Q: What does r²SCAN give for Ca2MgWO6 (P21/c)?
A: The total magnetic moment is 0.00 μB per formula unit.

Q: What does PBEsol+SOC give for tetragonal Ir₃Co (No. 139)?
A: The total magnetic moment is 0.99 μB per formula unit.

Task: estimate the BEEF-vdW result for monoclinic Mn₃Fe₂Co (No. 8) (remark: another spin order may be lower).
Answer: total magnetic moment 9.69 μB per formula unit

Task: estimate the r²SCAN result for rhombohedral Ce₂Co₁₅Ga₂ (No. 166).
Answer: total magnetic moment 22.06 μB per formula unit

Task: estimate the r²SCAN result for monoclinic Zr₂AsN₂ (No. 15).
Answer: total magnetic moment 0.00 μB per formula unit

Task: estimate the optB86b-vdW result for monoclinic RuOsTe₂S₂ (No. 7).
Answer: total magnetic moment 0.00 μB per formula unit

Task: estimate the HSE06 result for CaSc2O4 (Pnma).
Answer: total magnetic moment 0.00 μB per formula unit

Q: What does r²SCAN+rVV10 give for monoclinic Ca₂MgO₂Br₂ (No. 11)?
A: The total magnetic moment is 0.00 μB per formula unit.